DFT results

| Compound | Space group | Case | Theory | Remark | Result |
|---|---|---|---|---|---|
| Rh4NiZn(010) surface | #12 | film thickness 3.9 Å | BLYP+SOC | - | largest spin moment on one atom 0.464 μB; largest orbital moment on one atom, in size 0.044 μB |
| CdAlSbS | #160 | silicon incorporated on the aluminum sublattice (SiAl) | a hydrogen-like model (on r²SCAN+rVV10's band mass) | a hydrogen-like estimate | defect's donor level by HSE06, below the conduction-band bottom 0.02 eV; defect's deepest level by HSE06, from the nearer band edge 0.02 eV |